DFT results

Compound, Space group, measured, Theory, Isochoric heat capacity (50 K) [J/(mol K)], Isochoric heat capacity (100 K) [J/(mol K)], Isochoric heat capacity (200 K) [J/(mol K)], Isochoric heat capacity (298 K) [J/(mol K)], Isochoric heat capacity (600 K) [J/(mol K)], Isochoric heat capacity (1000 K) [J/(mol K)]
Na2WTe4O12, "C2/c, no. 15", -, r2SCAN, 80, 182, 308, 372, 441, 462
V(PO4)F, C2/c, -, r2SCAN+U, 12.6, 41.3, 87.5, 115.5, 152.6, 165.2
FeTiTe, F-43m, -, r2SCAN, 11.4, 36.3, 60.6, 67.8, 72.9, 74.1
Sc6SeO12, "R-3, no. 148", -, r2SCAN, 25, 108, 262, 348, 435, 460
K3Gd(PO4)2, "P2_1/m, no. 11", -, r2SCAN, 57, 136, 211, 253, 312, 335
Cd5TeS4, "R3m, no. 160", -, r2SCAN+rVV10, 96, 163, 218, 234, 245, 248
rubidium difluoroiodate (RbIO2F2), "Pca2_1, no. 29", -, r2SCAN, 51.0, 81.6, 111.6, 126.0, 141.6, 146.4
Ag3SbS3, P21/c, "Ag3SbS3 (pyrargyrite, R3c): heat capacity = 172 J/(mol K) (323 K)", r2SCAN, 78.4, 119.7, 154.7, 164.5, 172.2, 173.6
BiMgRuO6, "P-31c, no. 163", -, r2SCAN, 23.4, 63.0, 133.2, 171.9, 208.8, 218.7
defect chalcopyrite CdAl2Se4, I-4, -, r2SCAN+rVV10, 56.7, 103.6, 144.9, 159.6, 170.8, 172.9
sodium metagermanate (Na2GeO3), "Cmc2_1, no. 36", -, r2SCAN, 18.0, 55.2, 97.8, 117.6, 139.2, 145.8
Yb3P6O6N8, "P-3, no. 147", -, r2SCAN, 78, 150, 271, 354, 485, 536
Mg3MnTe4, Pmn21, -, r2SCAN+rVV10, 78.4, 133.6, 176.8, 188.8, 196.8, 198.4
RbCl, Pm-3m, RbCl (Fm-3m): heat capacity = 52.38 J/(mol K) (298 K), r2SCAN+rVV10, 26.6, 41.4, 47.6, 48.8, 49.6, 49.8
clinoenstatite (magnesium metasilicate) (MgSiO3), -, "heat capacity = 19.56 cal/(mol K) (clinoenstatite, 298 K)", r2SCAN, 4.5, 23.0, 58.0, 80.0, 108.5, 118.0
AgIn5Se8, "P-42m, no. 111", -, r2SCAN+rVV10, 150, 255, 319, 335, 346, 347
Bi3AsTe6, "R3m, no. 160", -, r2SCAN+rVV10, 155, 218, 241, 245, 248, 249
SrMnSbO6, "P312, no. 149", -, r2SCAN+U, 33.3, 74.7, 137.7, 172.8, 208.8, 218.7
strontium scandate (SrSc2O4), "Cmcm, no. 63", -, r2SCAN, 14.0, 51.1, 111.3, 139.3, 164.5, 170.8
anti-PbCl2-type dirubidium telluride (Rb2Te), -, -, r2SCAN+rVV10, 55.2, 68.7, 73.2, 74.1, 74.7, 74.7
In3AsSe3, "Cm, no. 8", -, r2SCAN+rVV10, 72.8, 124.6, 158.2, 166.6, 172.9, 173.6
delafossite AgFeO2, R-3m, -, r2SCAN+U, 17.2, 37.6, 66.4, 80.8, 94.4, 97.6
Ba3Se4I2, "C2/c, no. 15", -, r2SCAN+rVV10, 129.6, 187.2, 213.3, 218.7, 223.2, 224.1
TlCrP2O7, P21/c, -, r2SCAN+U, 38, 79, 142, 180, 236, 258